First-principles data

| Formula | Space group | Method | Remark | Result |
|---|---|---|---|---|
| Au2Gd | Fddd | DFT-r2SCAN | - | total magnetic moment 7.39 μB/formula unit |
| TlDy | Pm-3m | DFT (LDA) | other calculations of this phase find no net moment | magnetic moment per formula unit 4.57 μB |
| Sn3Fe13 | Pm-3m | SCAN+rVV10 | - | magnetic moment 33.86 μB per formula unit |
| AlCu2BSe4 | I-4 | DFT-r2SCAN | - | net magnetic moment 0.00 μB per formula unit |
| MnLiSe2 | R3m | DFT-r2SCAN | - | magnetic moment 4.0 μB per formula unit |
| Al3ZnFe2 | P4/mmm | DFT-r2SCAN | - | magnetic moment 0.00 μB/formula unit |
| VTbSi | P4/nmm | DFT-r2SCAN | 4f moments left out | magnetic moment 0.59 μB/formula unit |
| Nb3BiO9 | Pc | DFT-HSE06 | - | net moment 0.00 μB/formula unit |
| HgAg2GeTe4 | I-4 | r2SCAN+rVV10 | - | net magnetic moment 0.00 μB per formula unit |
| VMgN2 | P6_3/mmc | DFT-PBEsol | other calculations of this phase find no net moment | total magnetic moment 0.63 μB/formula unit |
| PuInK2Br6 | P2_1/c | r2SCAN+rVV10 | - | total magnetic moment 5.0 μB per formula unit |
| CrPtO3 | R-3 | PBE+U | - | total spin moment 0.00 μB per formula unit |
| LaCu31O48 | R3 | r2SCAN+U | - | total spin moment 2.00 μB per formula unit |
| Mn4Si | I4/m | DFT-r2SCAN | - | net moment per formula unit 0.00 μB |
| Co2KF6 | P4_2/mmc | r2SCAN+U | - | total magnetic moment 1.00 μB/formula unit |
| Ag2GaAlO4 | C2/m | DFT-r2SCAN | - | magnetic moment 0.00 μB per formula unit |
| MgP4 | P2_1/c | LAK | - | total magnetic moment per formula unit 0.00 μB |
| AlMnSi2 | P4_2/mnm | DFT-r2SCAN | - | total magnetic moment 0.00 μB per formula unit |
| SrRaO2 | R-3m | DFT-r2SCAN | - | net magnetic moment per f.u. 0.00 μB |
| MnRb2F5 | P4/mmm | r2SCAN+U | - | net moment 0.00 μB/formula unit |
| Er2Si2O7 | C2/m | DFT-PBEsol | other calculations of this phase find no net moment | total spin moment per formula unit 6.00 μB |
| CrAgF3 | I4/mcm | DFT-PBEsol | another spin order may be lower | net moment 3.77 μB/formula unit |
| ScNiO3 | R-3c | DFT-r2SCAN | another spin order may be lower | total spin moment 1.0 μB per formula unit |
| orthorhombic CrLaO3 | - | DFT-HSE06 | - | net moment 0.00 μB/formula unit |
| K5UP4 | Cmc21 | DFT-PBE | - | total magnetic moment 0.82 μB per formula unit |
| ThCu6Sr5O12 | C2/m | r2SCAN+rVV10 | - | total spin moment 0.00 μB/formula unit |
| fct PtCo | - | DFT-PBE | - | net magnetic moment per f.u. 2.27 μB |
| Pt4VSe10 | C2/m | rev-vdW-DF2 | another spin order may be lower | magnetic moment 1.45 μB per formula unit |
| Cd2BeO3 | Cmc21 | DFT-HSE06 | - | net moment per formula unit 0.00 μB |
| PtPdS2 | Pmna | DFT-r2SCAN | - | total magnetic moment per formula unit 0.00 μB |
| V2LiP2O8 | P2_1 | PBE+U | another spin order may be lower | magnetic moment per formula unit 5.00 μB |
| TaHfLuO6 | Pc | DFT-r2SCAN | - | net magnetic moment 0.00 μB/formula unit |